DFT results

Compound, Space group, Method, Bulk modulus K [GPa]
cubic InZn3Y4, Im-3m, DFT-r2SCAN, 65